Simulation summary

- AgAuMgTi in F-43m: GGA-PBEsol cell volume V (16 atoms) 269.2 Å³, volume per atom 16.83 Å³
- PSi in P-3m1: MACE-MPA-0+D3(BJ) (machine-learned potential) cell volume V 80.52 Å³, number of formula units Z 2, volume per atom 20.13 Å³